Simulation summary

At the MPB, on r2SCAN with the gap of HSE06 level, Sr<sub>3</sub>CaTi<sub>4</sub>O<sub>12</sub> (Im-3m) shows a minimum wavelength for anomalous GVD in a waveguide of 691 nm.